First-principles data

| Compound | Symmetry | Method | Remark | Result |
|---|---|---|---|---|
| Nb11VSi11B | Amm2, orthorhombic | DFT-r2SCAN | - | magnetic moment 0.00 μB/formula unit |
| KCu4MgV3O13 | P21/m, monoclinic | DFT-r2SCAN | - | net magnetic moment 0.00 μB per formula unit |
| Cs2PbF4 | Aea2, orthorhombic | DFT-r2SCAN | - | total magnetic moment 0.00 μB per formula unit |
| V3As2O8 | P-1, triclinic | DFT-r2SCAN | - | magnetic moment 0.00 μB/formula unit |
| WMnB | Pnma, orthorhombic | DFT-r2SCAN | - | total spin moment per formula unit 1.91 μB |
| La6Cu5Sb8 | I-4 | DFT-r2SCAN | - | total spin moment 0.00 μB per formula unit |
| Pb2Bi2Se5 | P-3m1, trigonal | vdW-DF-cx | - | magnetic moment per formula unit 0.00 μB |
| YPtSn | P4/nmm, tetragonal | DFT-r2SCAN | - | magnetic moment 0.00 μB/formula unit |
| Ti(SO4)(OH)2 | Pnma | DFT-r2SCAN | - | magnetic moment per formula unit 0.00 μB |
| RhSiSb | P1 | r2SCAN+rVV10 | - | magnetic moment per formula unit 0.00 μB |
| Ag3Sn2Si3P6 | I-43m | r2SCAN+rVV10 | - | total spin moment 0.00 μB per formula unit |
| Ba3SrIr2O9 | P-3m1, trigonal | DFT-HSE06 | - | total magnetic moment per formula unit 4.00 Bohr magnetons |
| ZrVS2Se2 | P-6m2 | vdW-DF-cx | another spin order may be lower | total magnetic moment 0.89 μB/formula unit |
| CuMn2P2N5 | Cmc21 | r2SCAN+rVV10 | - | total magnetic moment per formula unit 0.00 Bohr magnetons |
| D019 WCo3 | P63/mmc, hexagonal | HSEsol | other calculations of this phase find no net moment | total spin moment per formula unit 2.46 μB |
| CeHBrCl | P63mc, hexagonal | r2SCAN+rVV10 | - | magnetic moment per formula unit 0.00 μB |
| Sb2TeBr | R-3m, rhombohedral | r2SCAN+rVV10 | - | magnetic moment per formula unit 0.00 μB |
| Al(IO3)3 | P63, hexagonal | DFT-r2SCAN | - | total magnetic moment 0.00 μB/formula unit |
| CaIn2Sn | I4/mmm, tetragonal | DFT-r2SCAN | - | total spin moment 0.00 μB per formula unit |
| Ce2AsTe3 | P-4m2 | r2SCAN+rVV10 | - | total spin moment 0.00 μB/formula unit |
| PtBe | P213, cubic | DFT-r2SCAN | - | total magnetic moment per formula unit 0.00 Bohr magnetons |
| Ba2LaN2 | R-3m, rhombohedral | r2SCAN+rVV10 | - | total spin moment 0.00 μB/formula unit |
| Mg2MoB6 | P6/mmm, hexagonal | DFT-r2SCAN | - | magnetic moment per formula unit 0.00 μB |
| Cr2Si | Pnma, orthorhombic | DFT-r2SCAN | - | magnetic moment 0.00 μB/formula unit |